Simulation summary

We ran r2SCAN meta-GGA on TlCuSb₂Te₄ (space group R3m, No. 160) (carriers: holes, per-atom: 0.05) and found that its r2SCAN superconducting transition temperature at a doping of 0.05 holes per atom is 0.7 K, its r2SCAN superconducting transition temperature from anisotropic theory with 0.05 holes per atom is 0.7 K, its e-ph coupling parameter for 0.05 doped holes per atom using the r²SCAN functional is 0.53 and its ω_log (r2SCAN, 0.05 holes/atom) is 4.8 meV.

When LiZn2InTe4 (space group I-42m) (carriers: holes, per-atom: 0.05) is calculated with r2SCAN meta-GGA, the r2SCAN superconducting transition temperature at a doping of 0.05 holes per atom is 0.0 K, the r2SCAN superconducting transition temperature from anisotropic theory with 0.05 holes per atom is 0.0 K, the e-ph coupling parameter for 0.05 doped holes per atom using the r²SCAN functional is 0.234 and the ω_log (r2SCAN, 0.05 holes/atom) is 8.3 meV.